Simulation summary

formula	space group	functional	result
C8H10O5	P21	r2SCAN+rVV10	stiffness matrix element C11 34.9 GPa; stiffness matrix element C12 10.1 GPa; stiffness matrix element C13 9.3 GPa; stiffness matrix element C22 25.0 GPa; stiffness matrix element C23 11.9 GPa; stiffness matrix element C33 26.4 GPa
Ca2Pd3In	R-3m	DFT (r2SCAN)	stiffness matrix element C11 139 GPa; stiffness matrix element C12 48.7 GPa; stiffness matrix element C13 64.9 GPa; stiffness matrix element C33 165 GPa; stiffness matrix element C44 26.0 GPa; stiffness matrix element C14 10.6 GPa
tetragonal HfNb4Mo5 intermetallic	P4/mmm	DFT (r2SCAN)	stiffness matrix element C11 346 GPa; stiffness matrix element C12 146 GPa; stiffness matrix element C13 138 GPa; stiffness matrix element C33 341 GPa; stiffness matrix element C44 43.1 GPa; stiffness matrix element C66 42.7 GPa
C16H30N4O2S2	P-1	r2SCAN+rVV10	stiffness matrix element C24 -3.2 GPa; stiffness matrix element C25 -0.8 GPa; stiffness matrix element C26 -2.0 GPa; stiffness matrix element C34 0.5 GPa; stiffness matrix element C35 -2.7 GPa; stiffness matrix element C36 2.9 GPa
monoclinic yttrium scandium telluride (YSc2Te4)	C2/m	r2SCAN+rVV10	stiffness matrix element C46 3.4 GPa
rhombohedral CaAl2GeO6	R-3	DFT (r2SCAN)	stiffness matrix element C11 364 GPa; stiffness matrix element C12 98.8 GPa; stiffness matrix element C13 41.0 GPa; stiffness matrix element C33 197 GPa; stiffness matrix element C44 38.3 GPa; stiffness matrix element C14 -0.6 GPa
monoclinic Cu4AuAl intermetallic	C2/m	DFT (r2SCAN)	stiffness matrix element C44 40.2 GPa; stiffness matrix element C55 40.2 GPa; stiffness matrix element C66 50.3 GPa; stiffness matrix element C15 26.4 GPa; stiffness matrix element C25 -31.2 GPa; stiffness matrix element C35 6.8 GPa
monoclinic strontium indium bismuth arsenide (Sr2In2Bi2As)	C2/m	r2SCAN+rVV10	stiffness matrix element C46 0.2 GPa
orthorhombic Mg3Pt3Zn2 intermetallic	Immm	DFT (r2SCAN)	stiffness matrix element C11 162 GPa; stiffness matrix element C12 105 GPa; stiffness matrix element C13 113 GPa; stiffness matrix element C22 181 GPa; stiffness matrix element C23 90.5 GPa; stiffness matrix element C33 180 GPa
AgSCN	C2/c	DFT (r2SCAN)	stiffness matrix element C46 7.5 GPa
orthorhombic YbAuAl intermetallic	Pnma	DFT (r2SCAN)	stiffness matrix element C44 55.2 GPa; stiffness matrix element C55 21.7 GPa; stiffness matrix element C66 32.6 GPa
orthorhombic lithium ytterbium antimonide (LiYbSb)	Pnma	DFT (r2SCAN)	stiffness matrix element C44 41.5 GPa; stiffness matrix element C55 30.7 GPa; stiffness matrix element C66 40.0 GPa
La8Ir3Pt2	P-1	DFT (r2SCAN)	stiffness matrix element C45 0.5 GPa; stiffness matrix element C46 -2.4 GPa; stiffness matrix element C56 -1.2 GPa
monoclinic silver platinum oxide (AgPtO2)	P2/m	DFT (r2SCAN)	stiffness matrix element C44 42.5 GPa; stiffness matrix element C55 37.3 GPa; stiffness matrix element C66 21.3 GPa; stiffness matrix element C15 4.9 GPa; stiffness matrix element C25 5.5 GPa; stiffness matrix element C35 -14.2 GPa
rhombohedral nickel zirconium sulfide (NiZr3S6)	R-3	DFT (r2SCAN)	stiffness matrix element C11 152 GPa; stiffness matrix element C12 38.8 GPa; stiffness matrix element C13 34.7 GPa; stiffness matrix element C33 109 GPa; stiffness matrix element C44 27.4 GPa; stiffness matrix element C14 0.3 GPa
triclinic cesium lithium titanium oxide (Cs2Li2TiO4)	P-1	DFT (r2SCAN)	stiffness matrix element C24 -3.2 GPa; stiffness matrix element C25 -0.3 GPa; stiffness matrix element C26 -1.5 GPa; stiffness matrix element C34 6.4 GPa; stiffness matrix element C35 4.2 GPa; stiffness matrix element C36 -2.4 GPa
monoclinic yttrium copper phosphide (Y2Cu2P3)	C2/m	DFT (r2SCAN)	stiffness matrix element C46 -7.8 GPa
monoclinic potassium sodium thorium oxide (K3NaTh2O6)	C2/c	DFT (r2SCAN)	stiffness matrix element C46 4.1 GPa
YRhZn	Cmcm	DFT (r2SCAN)	stiffness matrix element C11 167 GPa; stiffness matrix element C12 90.9 GPa; stiffness matrix element C13 99.3 GPa; stiffness matrix element C22 166 GPa; stiffness matrix element C23 75.8 GPa; stiffness matrix element C33 138 GPa
orthorhombic K2Au3 intermetallic	Immm	DFT (r2SCAN)	stiffness matrix element C11 79.1 GPa; stiffness matrix element C12 44.0 GPa; stiffness matrix element C13 17.7 GPa; stiffness matrix element C22 108 GPa; stiffness matrix element C23 18.9 GPa; stiffness matrix element C33 47.4 GPa
monoclinic VNi2Pd6 intermetallic	C2/m	DFT (r2SCAN)	stiffness matrix element C11 268 GPa; stiffness matrix element C12 148 GPa; stiffness matrix element C13 113 GPa; stiffness matrix element C22 230 GPa; stiffness matrix element C23 146 GPa; stiffness matrix element C33 284 GPa
tetragonal Ag4SbSe5	I4/m	DFT (r2SCAN)	stiffness matrix element C16 6.6 GPa
orthorhombic lithium rhodium tin oxide (LiRhSnO4)	Imma	DFT (r2SCAN)	stiffness matrix element C11 193 GPa; stiffness matrix element C12 59.6 GPa; stiffness matrix element C13 85.8 GPa; stiffness matrix element C22 227 GPa; stiffness matrix element C23 82.3 GPa; stiffness matrix element C33 183 GPa
triclinic bismuth indium tantalum oxide (Bi3InTa4O16)	P1	DFT (r2SCAN)	stiffness matrix element C24 0.5 GPa; stiffness matrix element C25 -11.1 GPa; stiffness matrix element C26 -2.5 GPa; stiffness matrix element C34 0.6 GPa; stiffness matrix element C35 -9.0 GPa; stiffness matrix element C36 -3.6 GPa
Sr3TiMo2O9	C2	r2SCAN+U and PBEsol+U	stiffness matrix element C44 107 GPa; stiffness matrix element C55 113 GPa; stiffness matrix element C66 92.4 GPa; stiffness matrix element C15 28.4 GPa; stiffness matrix element C25 -22.3 GPa; stiffness matrix element C35 4.4 GPa
hexagonal CaRuO3 (calcium ruthenium trioxide)	P6322	PBEsol+U	stiffness matrix element C11 264 GPa; stiffness matrix element C12 67.1 GPa; stiffness matrix element C13 63.7 GPa; stiffness matrix element C22 151 GPa; stiffness matrix element C23 79.8 GPa; stiffness matrix element C33 149 GPa
orthorhombic DyPd2Ga intermetallic	Pnma	DFT (r2SCAN)	stiffness matrix element C11 137 GPa; stiffness matrix element C12 117 GPa; stiffness matrix element C13 96.6 GPa; stiffness matrix element C22 199 GPa; stiffness matrix element C23 88.4 GPa; stiffness matrix element C33 158 GPa
rhombohedral Sc4CuGa3 intermetallic	R-3m	DFT (r2SCAN)	stiffness matrix element C11 166 GPa; stiffness matrix element C12 56.3 GPa; stiffness matrix element C13 40.6 GPa; stiffness matrix element C33 180 GPa; stiffness matrix element C44 37.1 GPa; stiffness matrix element C14 -26.8 GPa
monoclinic palladium tin sulfide (PdSnS3)	C2/m	r2SCAN+rVV10	stiffness matrix element C11 33.1 GPa; stiffness matrix element C12 11.0 GPa; stiffness matrix element C13 13.3 GPa; stiffness matrix element C22 144 GPa; stiffness matrix element C23 21.8 GPa; stiffness matrix element C33 39.6 GPa
SrAuScTe3	P21/m	r2SCAN+rVV10	stiffness matrix element C11 52.1 GPa; stiffness matrix element C12 23.6 GPa; stiffness matrix element C13 38.3 GPa; stiffness matrix element C22 90.1 GPa; stiffness matrix element C23 32.7 GPa; stiffness matrix element C33 59.5 GPa
triclinic IrP2O7	P-1	DFT (r2SCAN)	stiffness matrix element C24 1.5 GPa; stiffness matrix element C25 20.9 GPa; stiffness matrix element C26 -18.5 GPa; stiffness matrix element C34 10.2 GPa; stiffness matrix element C35 -1.2 GPa; stiffness matrix element C36 -31.0 GPa
orthorhombic ScZnAlSn intermetallic	Pmmm	DFT (r2SCAN)	stiffness matrix element C44 49.7 GPa; stiffness matrix element C55 42.5 GPa; stiffness matrix element C66 43.7 GPa